With DD-RSH-CAM, we obtain for the point defect H_i in Mg2Ge3O8 in C2/m (remark: further charges may be stable) a transition level ε(-1/+1) measured from the VBM of 6.39 eV and a transition level ε(-1/+1) measured down from the CBM of 0.82 eV.
With hybrid DFT (HSE06), we obtain for a vanadium antisite on the lanthanum site in LaV3O9 in P21/m a transition level ε(+1/+2) measured from the VBM of 1.67 eV, a transition level ε(+1/+2) measured down from the CBM of 2.53 eV, a transition level ε(0/+1) measured from the VBM of 2.30 eV, a transition level ε(0/+1) measured down from the CBM of 1.90 eV, a transition level ε(-1/0) measured from the VBM of 2.40 eV and a transition level ε(-1/0) measured down from the CBM of 1.80 eV.
With hybrid DFT (HSE06), we obtain for the point defect F_S in Al4(P2S6)3 in C2 (site 4c at 0.08 0.02 0.76) a transition level ε(-1/+1) measured from the VBM of 1.35 eV and a transition level ε(-1/+1) measured down from the CBM of 1.86 eV.
Calculations on the point defect Mg_i in BaMg2P2 in P-3m1 with hybrid DFT (HSE06) (remark: further charges may be stable) yield a transition level ε(+1/+2) measured from the VBM of 1.68 eV, a transition level ε(+1/+2) measured down from the CBM of 0.11 eV, a transition level ε(0/+1) measured from the VBM of 1.76 eV and a transition level ε(0/+1) measured down from the CBM of 0.03 eV.